DFT results

GW (G0W0@r2SCAN) predicts that CuInTe2 (I-42d) has a quasiparticle residue at the top of the valence band of 0.71 and a spectral weight of the quasiparticle peak at the CBM of 0.75.